Calculated properties

crystal & symmetry & system & theory & isotropic surface stress f (tensile positive) [N/m] \\
\hline
alpha-calcium tetrahydroborate & Fddd & (011) face, H termination above B, 3 H and Ca & r2SCAN & 0.0 \\